First-principles data

At the r²SCAN level, C15 YPt2 shows an unscreened intraband plasma energy of 3.73 eV, a lowest plasmon energy ħω_pl of 12.03 eV, a solar absorptance at zero transmittance of 40 %, a T_vis of a 10 nm film of 12 % and a mean imaginary part of the interband dielectric function from 800 to 2500 nm of 40. At the r²SCAN level, TlV2O6 (space group C2/m) shows an unscreened intraband plasma energy of 1.05 eV, a minimum Drude plasma frequency over polarization directions of 0.44 eV, a lowest plasmon energy ħω_pl of 0.53 eV, a threshold photon energy ħω_ib for interband absorption of 1.13 eV, an above-plasmon transparency window width of 0.60 eV and a solar absorptance at zero transmittance of 75 %. At the r²SCAN level, ScNiIn2 (space group No. 63) shows an unscreened intraband plasma energy of 3.80 eV, a minimum Drude plasma frequency over polarization directions of 3.19 eV, a lowest plasmon energy ħω_pl of 12.81 eV, a LSPR quality factor −ε′/ε″ (λ = 633 nm) of 0.01, a solar absorptance at zero transmittance of 45 % and a T_vis of a 10 nm film of 28 %. At the r²SCAN level, RhTeS (space group No. 14) shows an unscreened intraband plasma energy of 2.41 eV, a minimum Drude plasma frequency over polarization directions of 2.30 eV, a lowest plasmon energy ħω_pl of 20.59 eV, a solar absorptance at zero transmittance of 52 %, a T_vis of a 10 nm film of 24 % and a width of the hyperbolic frequency range of 0.00 eV. At the r²SCAN level, Sc2TiPt9 (space group No. 123) shows an unscreened intraband plasma energy of 3.95 eV, a minimum Drude plasma frequency over polarization directions of 3.79 eV, a lowest plasmon energy ħω_pl of 11.60 eV, a solar absorptance at zero transmittance of 42 %, a T_vis of a 10 nm film of 10 % and a width of the hyperbolic frequency range of 0.00 eV. According to r²SCAN, La6CoIrPt2 (space group No. 146) has an unscreened intraband plasma energy of 1.95 eV, a minimum Drude plasma frequency over polarization directions of 1.88 eV, a lowest plasmon energy ħω_pl of 10.90 eV, a LSPR quality factor −ε′/ε″ (λ = 633 nm) of 0.14, a solar absorptance at zero transmittance of 45 % and a T_vis of a 10 nm film of 30 %. At the r²SCAN level, Ti2MnNiIr2Ga2 (space group P-4m2) shows an unscreened intraband plasma energy of 2.32 eV, a minimum Drude plasma frequency over polarization directions of 1.68 eV, a lowest plasmon energy ħω_pl of 16.67 eV, a solar absorptance at zero transmittance of 47 %, a T_vis of a 10 nm film of 19 % and a width of the hyperbolic frequency range of 0.00 eV. At the r²SCAN level, Pd2Ag3Au (space group No. 164) shows an unscreened intraband plasma energy of 5.92 eV, a minimum Drude plasma frequency over polarization directions of 5.83 eV, a LSPR quality factor −ε′/ε″ (λ = 633 nm) of 0.72, a solar absorptance at zero transmittance of 30 %, a T_vis of a 10 nm film of 31 % and a width of the hyperbolic frequency range of 0.00 eV. At the r²SCAN level, Tm3Pd4Ge4 (space group No. 71) shows an unscreened intraband plasma energy of 3.13 eV, a minimum Drude plasma frequency over polarization directions of 2.59 eV, a lowest plasmon energy ħω_pl of 15.75 eV, a solar absorptance at zero transmittance of 52 %, a T_vis of a 10 nm film of 28 % and a width of the hyperbolic frequency range of 0.00 eV. At the r²SCAN level, LiZr3Ir4 (space group No. 139) shows an unscreened intraband plasma energy of 5.08 eV, a minimum Drude plasma frequency over polarization directions of 3.62 eV, a lowest plasmon energy ħω_pl of 13.92 eV, a LSPR quality factor −ε′/ε″ (λ = 633 nm) of 0.05, a solar absorptance at zero transmittance of 41 % and a T_vis of a 10 nm film of 24 %. At the r²SCAN level, NiGa2 (space group No. 225) shows an unscreened intraband plasma energy of 8.56 eV, a lowest plasmon energy ħω_pl of 14.79 eV, a LSPR quality factor −ε′/ε″ (λ = 633 nm) of 0.64, a solar absorptance at zero transmittance of 27 %, a T_vis of a 10 nm film of 38 % and a mean imaginary part of the interband dielectric function from 800 to 2500 nm of 14. According to r²SCAN, TaNi2B2 (space group No. 139) has an unscreened intraband plasma energy of 5.26 eV, a minimum Drude plasma frequency over polarization directions of 4.10 eV, a lowest plasmon energy ħω_pl of 21.42 eV, a LSPR quality factor −ε′/ε″ (λ = 633 nm) of 0.06, a solar absorptance at zero transmittance of 39 % and a T_vis of a 10 nm film of 26 %.